Q: What does PBEsol, with the gap widened to HSE06's give for ZnMg$_2$O$_3$ [Immm] (carriers: electrons)?
A: The electronic part of the relative permittivity after widening the bandgap to that of HSE06 is 3.4 and the static dielectric constant with the band gap corrected to the HSE06 value is 13.8.